Simulation summary

Task: estimate the r2SCAN result for Sc₄GaAsTe₂ [No. 10].
Answer: Sc 3d partial density of states at the Fermi level per eV per Sc atom 0.38, Ga 4s partial density of states at the Fermi level per eV per Ga atom 0.001, Ga 4p partial density of states at the Fermi level per eV per Ga atom 0.39, As 4s partial density of states at the Fermi level per eV per As atom 0.001, As 4p partial density of states at the Fermi level per eV per As atom 0.034 and Te 5s partial density of states at the Fermi level per eV per Te atom 0.001

Q: What does r²SCAN+rVV10 give for InSnS₃ [No. 162]?
A: The energy above the convex hull is 156 meV/atom, the cohesive energy (E_coh) is 3.56 eV/atom, the mass density is 4.46 g/cm^3 and the ΔH_f (incl. SOC) is -0.490 eV/atom.

Task: estimate the r2SCAN result for Ir₂CuGa₂ [No. 127].
Answer: cell volume per atom 15 A^3/atom

Task: estimate the r²SCAN+rVV10 result for Sn₂Sb₂Se₅ [No. 164].
Answer: magnetic moment 0.0 μ_B/atom

Q: What does r²SCAN+rVV10 give for BaLaNiS₃ [No. 63]?
A: The VBM-referenced center of mass of the occupied Ni 3d partial DOS is -1.61 eV, the 3p-projected electron count per S site in the occupied bands is 4.9 and the VBM-referenced center of mass of the occupied S 3p partial DOS is -3.20 eV.

Task: estimate the r2SCAN result for WFeIr2 [Cmcm].
Answer: shear elastic modulus 151 GPa and modulus of elasticity in tension 387 GPa

Task: estimate the r2SCAN result for AgSb [No. 2].
Answer: cell volume per atom 24 A^3/atom

Task: estimate the r²SCAN+rVV10 result for Nb₂Te₃ [No. 12] (at a temperature of 300 K) (remark: metallic, and in good metals electrons carry most of the heat; the lattice part leaves out scattering by electrons, so may be too high).
Answer: lattice component of thermal conductivity (κ_l) 2.4 W/(m K), κ_L (isotopically pure) 2.4 W/(m K), lattice contribution to the thermal conductivity with 100 nm grains 1.7 W/(m K), phonon thermal diffusivity D_ph 1.5 mm²/s, isochoric heat capacity per unit volume 1.60 MJ/(m³ K) and heat-capacity-weighted anharmonic linewidth-to-frequency ratio in percent 1.6